DFT results

We ran r2SCAN+rVV10 on amorphous Al<sub>0.57</sub>Si<sub>0.23</sub>K<sub>0.2</sub>O<sub>1.42</sub> (remark: a learned potential made the glass; the cells have voids) and found that its vibrational entropy at 300 K is 2.00 k_B per atom and its zero-point energy is 88.1 meV/atom.
We ran r2SCAN+rVV10 on amorphous Si<sub>0.94</sub>P<sub>0.06</sub>O<sub>2.03</sub> (remark: a learned potential made the glass) and found that its vibrational entropy at 300 K is 1.68 k_B per atom and its zero-point energy is 105 meV/atom.